HSE predicts that Ba₃CoO₅ [I4/mcm, #140] (remark: the magnetic order is undecided) has a magnetic moment of 0.00 μB/formula unit.
r²SCAN predicts that Li₅CoO₄ [Aea2, #41] (remark: other calculations of this phase find no net moment) has a magnetic moment of 4.0 μB per formula unit.
AM05 predicts that Fe₃Ga₂Al [P4/mmm, #123] (remark: another spin order may be lower) has a net magnetisation per formula unit of 2.04 Bohr magnetons.
LDA gives Hf₁₅TaC₈N₈ [P1, #1] a net magnetic moment of 0.00 μB/formula unit.
r²SCAN predicts that TiFe₃Cd₂ [P4/mmm, #123] (remark: doubtful; another spin order may be lower) has a total magnetic moment of 6.78 μB per formula unit.
r²SCAN gives TaMn₄Al₄Si₆ [I4/mmm, #139] a total magnetic moment of 0.00 μB per formula unit.
HSE predicts that BaTb₂PdO₅ [P4/mbm, #127] (remark: other calculations of this phase find no net moment) has a total magnetic moment of 12.00 μB per formula unit.
r²SCAN predicts that Ti₃Se [Cmcm, #63] has a net magnetic moment of 0.00 μB/formula unit.
r²SCAN predicts that LiCa₃YMg₃SeS₇ [Cm, #8] has a total magnetic moment of 0.00 μB/formula unit.
r²SCAN predicts that SrGe3O6 [P-31c] has a net magnetisation per formula unit of 0.00 Bohr magnetons.
HSE predicts that GaCr2RhO6 [Pna21] has a total magnetic moment of 0.00 μB per formula unit.
r2SCAN+U predicts that Rb₂MoOF₅ [I4mm, #107] has a total spin moment of 1.00 μB/formula unit.